DFT results

Task: estimate the DFT-r2SCAN result for trigonal Ba12N6Zn7 [P-3] (no spin).
Answer: V/N 28.2 Å³ per atom

Task: estimate the DFT-r2SCAN result for monoclinic CsS8Y5 [C2/m] (-3.6% biaxial strain in the (001) plane).
Answer: V/N 26.2 Å³ per atom